DFT results

| crystal | space group | functional | remark | magnetic moment [μB/formula unit] |
|---|---|---|---|---|
| Mg3CdS4 | P-43m, No. 215 | r2SCAN | - | 0.00 |
| double perovskite Ba2FeWO6 | Fm-3m, No. 225 | PBEsol | - | 4.0 |
| orthorhombic perovskite YScO3 | - | r2SCAN | - | 0.00 |
| Ti3Pd2 | P4/mmm, No. 123 | HSE06 | - | 1.79 |
| CoPt2Pd2 | I4/mmm, No. 139 | r2SCAN | - | 3.74 |
| BeCN2 | Cm, No. 8 | HSE06 | - | 0.00 |
| In2WN4 | Fd-3m, No. 227 | r2SCAN | - | 0.00 |
| Sb2SiSe5 | Cmc21, No. 36 | r2SCAN+rVV10 | - | 0.00 |
| CsAg2CeBr6 | R3, No. 146 | r2SCAN+U | - | 1.0 |
| NdLuO2Br2 | P4mm, No. 99 | r2SCAN+rVV10 | 4f moments left out | 0.00 |
| LiNH2 | P-421m, No. 113 | vdW-DF3-opt2 | - | 0.00 |
| Tl2PbTeCl2 | I4/mmm, No. 139 | r2SCAN+rVV10 | - | 0.00 |
| CoMnF4 | Cmmm, No. 65 | HSE06 | - | 0.00 |
| Li4MgHg | P-3m1, No. 164 | r2SCAN | - | 0.00 |
| RbKO | R-3m, No. 166 | vdW-DF3-opt2 | - | 0.00 |
| Tl2Pt3S4 | P42/m, No. 84 | r2SCAN+rVV10 | - | 0.00 |
| B2 CoGa | Pm-3m, No. 221 | PBE | - | 0.08 |
| LiCd2InSe4 | I-42m, No. 121 | r2SCAN+rVV10 | - | 0.00 |
| Na3CrBr6 | P-31c, No. 163 | LDA | another spin order may be lower | 3.0 |
| YSc2Sn | P4/mmm, No. 123 | r2SCAN | - | 2.61 |
| half-Heusler HfIrAs | - | r2SCAN | - | 0.00 |
| BaSrCrBiSe6 | F-43m | LAK | another spin order may be lower | 3.07 |
| BiHg4S2Cl5 | P21, No. 4 | r2SCAN+rVV10 | - | 0.00 |
| VZr2Se3S3 | P1, No. 1 | LDA | another spin order may be lower | 1.02 |